Q: What does r2SCAN give for Sc3ON2 [Immm]?
A: The E above hull is 0.0 meV/atom, the E_coh is 6.69 eV/atom, the total density of states (TDOS) at E_F is 0.20 per eV per atom, the unenhanced Sommerfeld coefficient γ is 2.88 mJ/(mol K²) and the density is 4.42 g/cm3.

Q: What does r2SCAN give for GdNiSn [Pnma]?
A: The E above hull is 0.0 meV/atom, the E_coh is 4.63 eV/atom, the total density of states (TDOS) at E_F is 0.63 per eV per atom, the unenhanced Sommerfeld coefficient γ is 4.47 mJ/(mol K²), the density is 8.97 g/cm3 and the heat of formation with spin-orbit effects included is -0.655 eV/atom.